Computed values

When tetragonal La₂Ir₄ZnGe₃ (lanthanum iridium zinc germanide) in P4̄m2, #115 is calculated with r2SCAN, the nearest neighbours (Ir–Ge) is 2.47 Å, the nearest neighbours (Ir–Zn) is 2.53 Å and the nearest neighbours (La–Ir) is 3.22 Å.